{"formula": "Y3HfRh4", "sg": "P4/mmm", "case": "(110) surface, ending in Y3HfRh4 over Y3HfRh4", "xc": "DFT-r2SCAN", "directionally averaged tensile surface stress [N/m]": 3.3}
{"formula": "amorphous TiTaNbTeOx (Ti:Ta:Nb:Te = 48:25:7:20)", "xc": "r2SCAN+rVV10", "remark": "a learned potential made the glass", "ρ [g/cm³]": 5.39}
{"formula": "CdBe4Te5", "sg": "I-4m2", "case": "In on Cd's site", "xc": "the study of a defect (r2SCAN+rVV10, against HSE06's band edges)", "defect formation enthalpy at mid-gap EF under the growth conditions most favourable to the defect [eV]": 0.80, "formation energy of the defect on its preferred site (Fermi level at midgap, most favourable chemical potentials) [eV]": 0.80}
{"formula": "rhombohedral BaBi₂Al₂O₇ (barium bismuth aluminum oxide)", "sg": "No. 155", "xc": "DFT-r2SCAN", "band gap pressure coefficient [meV/GPa]": -48.4, "computed band-gap deformation potential dE_g/d ln V [eV]": 2.73, "computed volume deformation potential of the minimum direct band gap [eV]": 1.50, "K [GPa]": 56.5}
{"formula": "Cu6SnWSe8", "sg": "F-43m", "xc": "HSE06 with spin-orbit coupling where it matters, averaged at 300 K, over all directions", "avg. mh* at the HSE06 level [m₀]": 0.92}
{"formula": "anti-B-sesquioxide-type magnesium nitride(201̄) slab", "xc": "DFT-r2SCAN", "surface energy per unit area [J m⁻²]": 0.99}
{"formula": "Ba2NiO4", "sg": "I4/mmm", "xc": "r2SCAN+U", "400–700 nm absorption cross section per volume of a sphere in water in the small-particle limit [μm²/μm³]": 21, "700–1350 nm absorption cross section per volume of a sphere in water in the small-particle limit [μm²/μm³]": 15}
{"formula": "monoclinic Sr₃P₂O₂S₆", "sg": "No. 12", "xc": "r2SCAN, without spin-orbit coupling, over all directions", "electron effective mass [m₀]": 0.74}
{"formula": "monoclinic ScGaO₃ (scandium gallium oxide)", "sg": "No. 12", "xc": "G₀W₀@r2SCAN", "computed Eg (G0W0) [eV]": 6.10}
{"formula": "Ti2AuIn", "sg": "P4/mmm", "xc": "DFT-r2SCAN", "400–700 nm absorption cross section per volume of a sphere in water in the small-particle limit [μm²/μm³]": 18, "700–1350 nm absorption cross section per volume of a sphere in water in the small-particle limit [μm²/μm³]": 7.1}
{"formula": "BaSi(PO4)2", "sg": "C2/m", "case": "interstitial Si", "xc": "r2SCAN with HSE06 band edges", "no-phonon line energy for hole trapping by the defect in charge state -1 [eV]": 5.65, "dFC (hole capture, initial charge state -1) [eV]": 1.84, "peak emission energy Eem for hole capture at charge -1 (if radiative) [eV]": 3.81, "emission FWHM at room temperature for hole capture in charge state -1 [eV]": 0.83}
{"formula": "Cs6NiAs2", "sg": "Cmcm", "xc": "DFT-r2SCAN", "rms group velocity of electrons at the Fermi energy [10⁵ m/s]": 3.70, "middle plasma frequency divided by the lowest": 4.5}
{"formula": "RbYS2", "sg": "R-3m", "case": "P on S's site, in the growth that favours it most", "xc": "r2SCAN+rVV10 with HSE06 band edges", "formation energy at the VBM for charge state +3 [eV]": -0.22, "formation energy at the VBM for charge state +2 [eV]": 0.20, "formation energy at the VBM for charge state +1 [eV]": 0.83, "formation energy at the VBM for charge state 0 [eV]": 1.62, "formation energy at the VBM for charge state -1 [eV]": 2.98}
{"formula": "tetragonal Sc₂HfZn₅ intermetallic", "sg": "No. 139", "xc": "DFT-r2SCAN", "magnitude of CQ(Hf) [MHz]": 834, "max. NQR freq. (Hf) [MHz]": 179}
{"formula": "orthorhombic ScZrRu intermetallic", "sg": "No. 46", "xc": "DFT-r2SCAN", "average net Bader charge per Sc atom [e]": 1.39, "average net Bader charge per Zr atom [e]": 0.85, "average net Bader charge per Ru atom [e]": -2.24}
{"formula": "TiPtP", "sg": "P-62m", "xc": "DFT-r2SCAN", "DOS at EF with SOC [per eV per atom]": 0.67, "atomisation energy per atom including spin-orbit effects [eV/atom]": 5.39}
{"formula": "orthorhombic Ni₃Pd intermetallic", "sg": "No. 69", "xc": "DFT-PBEsol", "electronic density of states near the Fermi level (within about 0.4 eV) [states/eV per atom]": 1.489, "spin polarization near the Fermi level [%]": -63.77, "maximum local spin moment [μ_B]": 0.717}
{"formula": "rhombohedral Mg₂BO₃F", "sg": "No. 167", "xc": "DFT-r2SCAN", "splitting of the top two valence bands [eV]": 0.00}
{"formula": "Sc2AsS", "sg": "C2/m", "xc": "DFT-r2SCAN", "cell volume per atom [A^3/atom]": 19.1}
{"formula": "tetragonal CaCu₄N₂ (calcium copper nitride)", "sg": "No. 136", "xc": "DFT-r2SCAN", "magnetization M [μ_B/atom]": 0.00}
{"formula": "tetragonal CdBeO₂ (cadmium beryllium oxide)", "sg": "No. 122", "xc": "r2SCAN shifted to the HSE06 gap", "static index of refraction (electronic only)": 1.99, "high-frequency relative permittivity": 3.95, "index of refraction n for 589 nm light": 2.05, "long-wavelength birefringence": 0.031, "birefringence Δn at 589 nm": 0.028, "Abbe number (νd)": 17}
{"formula": "monoclinic AgMnTe₂ (silver manganese telluride)", "sg": "No. 11", "xc": "DFT-HSE06", "computed Eg (one spin channel) [eV]": 1.55}
{"formula": "orthorhombic In₅PAs₄(100) slab", "sg": "No. 44", "case": "4.3 Å thick layer", "xc": "SevenNet-0 (machine-learned potential)", "surface energy per unit area [J m⁻²]": 0.37}
{"formula": "monoclinic Ca₂MoO₅ (calcium molybdenum oxide)", "sg": "No. 5", "xc": "DFT-r2SCAN", "remark": "signs depend on the cell's orientation", "electro-optic tensor element r63 [pm/V]": -0.04, "electro-optic tensor element r41 [pm/V]": -0.04}
{"formula": "tetragonal RhPt₆Al intermetallic", "sg": "No. 123", "xc": "DFT-r2SCAN", "DOS at EF with SOC [per eV per atom]": 1.08, "atomisation energy per atom including spin-orbit effects [eV/atom]": 5.30}
{"formula": "cubic Zr₂TcRu intermetallic", "sg": "No. 225", "xc": "DFT-r2SCAN", "real dielectric function ε1(633 nm)": 18, "imaginary part of the relative permittivity at 633 nm": 24}
{"formula": "cubic NaCs₂AsF₆", "sg": "No. 225", "xc": "DFT-r2SCAN", "ΔEf [eV/atom]": -2.69}
{"formula": "monoclinic AuAgCaGeS₄", "sg": "No. 5", "xc": "DFT-r2SCAN", "remark": "doubtful: the cell and its end members may not have kept one structure", "CaAg₂GeS₄–CaAu₂GeS₄ mixing energy (I222 endmembers as reference) [meV atom⁻¹]": 5.658}
{"formula": "Ge₀.₉La₀.₁O₁.₄₂N₀.₃₅/GaN interface", "xc": "dielectric-dependent PBE0", "remark": "a learned potential made the glass", "computed electronic band gap of the insulating layer [eV]": 5.026}
{"formula": "monoclinic Rh₂TiTe₃ (rhodium titanium telluride)", "sg": "No. 11", "xc": "r2SCAN+rVV10", "shortest Rh–Te distance [Å]": 2.58, "shortest Rh–Ti distance [Å]": 2.70}
{"formula": "monoclinic Pa₂IrS₆ (protactinium iridium sulfide)", "sg": "No. 14", "xc": "DFT-r2SCAN", "cell volume per atom [A^3/atom]": 20.4}
{"formula": "tetragonal Zr₂NbAl₂ intermetallic", "sg": "No. 127", "xc": "DFT-r2SCAN", "magnetization M [μ_B/atom]": 0.00}